Simulation summary

Compound, Space group, System, Functional, Result
Nb2Mg, I4/mmm, -, DFT (r2SCAN), calculated density 6.089 g cm⁻³; mean nearest-neighbour (NN) spacing 2.842 Å; unit-cell parameter a 3.465 Å; ⟨d⟩ from the Mg site to its 10 NNs 3.015 Å
MgHgTe2, I-42d, Li on Mg's site, r2SCAN+rVV10 with HSE06 band edges, transition level (+/-) above Ev 0.20 eV; transition level (+/-) below Ec 1.43 eV
CoGeS, P21/c, "(010) surface, ending in GeS over Co", DFT (r2SCAN), directionally averaged tensile surface stress -0.5 N/m
Mg6PtZn intermetallic, I4/mmm, -, DFT (r2SCAN), 400–700 nm absorption cross section per volume of a sphere in water in the small-particle limit 9.9 μm²/μm³; 700–1350 nm absorption cross section per volume of a sphere in water in the small-particle limit 2.3 μm²/μm³
C12H32Se2Si4, P-1, -, r2SCAN+rVV10, band gap pressure coefficient 90.5 meV/GPa; calculated band-gap deformation potential dE_g/d ln V -0.80 eV; calculated derivative of the smallest direct gap with respect to ln V -0.62 eV; bulk modulus (K) 8.9 GPa
LT-zirconium molybdate, -, -, hybrid DFT (HSE06), calculated band gap 4.63 eV
Ba2Ag3Ga intermetallic, Imm2, -, DFT (r2SCAN), μ0M 0.036 T; spin polarization P at the Fermi energy -15 %
Pu3O4Te, P4/mmm, -, DFT (r2SCAN), density of states at the Fermi energy including spin-orbit interaction 0.59 per eV per atom
sodium erbium vanadium oxide (Na3ErV2O8), P2_1/c, -, DFT (r2SCAN), EFG tensor eigenvalue Vzz for V -1.07 ×10²¹ V/m²; η of the EFG at V 0.47; V quadrupolar coupling magnitude 1.35 MHz; highest-frequency V NQR line 0.283 MHz
La2Ni3Zn2 intermetallic, C2/m, -, DFT (r2SCAN), La-5d N(EF) per eV per La atom 0.71; La-4f N(EF) per eV per La atom 0.085; Ni-3d N(EF) per eV per Ni atom 0.46; Zn-3d N(EF) per eV per Zn atom 0.008
CrO2Cl2, P21, -, r2SCAN+rVV10, EFG tensor eigenvalue Vzz for Cr -5.27 ×10²¹ V/m²; η of the EFG at Cr 0.27; Cr quadrupolar coupling magnitude 19.1 MHz; highest-frequency Cr NQR line 9.67 MHz
braunite Mn7SiO12, -, -, r2SCAN+U, μ0M 1.61 T